According to r2SCAN meta-GGA, Ni3Te2 in R32, no. 155 has a unit cell volume (hexagonal axes) of 263.9 Å³ and a number of formula units Z of 3.
At the SevenNet-l3i5 (machine-learned potential) level, galena (PbS) in Fm-3m shows a unit cell volume (8 atoms) of 217.0 Å³ and a volume per atom of 27.12 Å³.